First-principles data

Q: What does r²SCAN+rVV10 give for Zn8B12O25 (space group Amm2)?
A: The volume of the conventional unit cell is 806.4 Å³, the number of formula units Z is 2 and the volume per atom is 8.960 Å³.

Q: What does r2SCAN meta-GGA give for Pd5B2 (space group C2/c, No. 15)?
A: The conventional cell volume (Z = 4) is 347.8 Å³ and the volume per atom is 12.42 Å³.

Q: What does DFT (PBE) give for Ta2WTiSi4 (space group Pmm2, No. 25)?
A: The conventional cell volume is 124.0 Å³ and the number of formula units Z is 1.

Task: estimate the MACE-MPA-0 (machine-learned potential) result for Lu2Hf2O7 pyrochlore.
Answer: cell volume V (Z = 8) 1118 Å³

Task: estimate the PBE+U result for EuReC4 (space group Pbam, No. 55).
Answer: cell volume (Z = 4) 266.4 Å³ and volume per atom 11.10 Å³

Q: What does PET-OMAD-S (machine-learned potential) give for MgRuAs2 (space group R3m)?
A: The unit cell volume (hexagonal axes) is 273.1 Å³, the number of atoms in the cell is 12 and the volume per atom is 22.76 Å³.

Task: estimate the PET-OMat-S (machine-learned potential) result for Pd2GeSi (space group Pmn2_1, No. 31).
Answer: unit cell volume 126.7 Å³ and number of formula units Z 2

Q: What does r2SCAN meta-GGA give for ordered Ge0.75Si0.25 (space group R-3m, No. 166)?
A: The volume of the unit cell (hexagonal axes) is 531.2 Å³ and the number of atoms in the cell is 24.